Calculated properties

| crystal | space group | theory | interband imaginary permittivity ε″ at 3 eV | interband imaginary permittivity ε″ at 5 eV |
|---|---|---|---|---|
| Ni6AlSi | No. 123 | r²SCAN | 8.6 | 8.2 |